formula, space group, functional, result
Zr3TiN2, Amm2, MACE-MPA-0 (machine-learned potential), cell volume 182.9 Å³; number of formula units Z 2
C14H10N4O4, P-1, PET-MAD-S 1.6+D3(BJ) (machine-learned potential), volume of the conventional unit cell (32 atoms) 329.4 Å³
GaAlInB2N5, Cm, r²SCAN, unit cell volume 188.6 Å³; number of formula units Z 2
1T-SnSe2, P-3m1, PBE+D3(BJ), cell volume V (3 atoms) 76.75 Å³
Li2NbOsO6, R3, GGA-PBE, "unit-cell volume (hexagonal axes, 30 atoms) 317.4 Å³"
BiS2, C2/m, PET-OMat-S (machine-learned potential), volume of the conventional unit cell (24 atoms) 605.9 Å³
BaSrTi2O6, P4/mmm, RPBE, cell volume V 129.1 Å³; number of atoms in the cell 10
FePtNi2, Pmmm, GGA-PBEsol, cell volume V (4 atoms) 47.72 Å³